| Crystal | Symmetry | Method | Result |
|---|---|---|---|
| MgCd2ZnTe4 | Cm | DFT-r2SCAN | unit cell volume 530.1 Å³; number of formula units Z 2 |
| Cd2SeTe | P-4m2 | DFT (LDA) | unit cell volume 121.8 Å³; number of atoms in the cell 4; volume per atom 30.46 Å³ |